Simulation summary

crystal; space group; method; remark; net magnetic moment [μB per formula unit]
VCl₃; No. 148; B3LYP; -; 2.0
Co₃NiMn₄; No. 229; r2SCAN+rVV10; -; 17.12
Zr6FeZn2; P-62m; DFT-PBE; -; 0.00
NbMoO₄Cl₃; No. 1; r2SCAN+D4; -; 0.00
RbMo₂Br₄Cl₃; No. 5; r2SCAN+rVV10; -; 0.00
Zr₁₉Te₂₀; No. 194; DFT-r2SCAN; -; 0.00
Fe₁₀GaAl₅; No. 97; DFT-r2SCAN; the magnetic order is undecided; 23.80
NdFe₂Al; No. 51; r2SCAN+rVV10; "4f moments left out; the magnetic order is undecided"; 4.14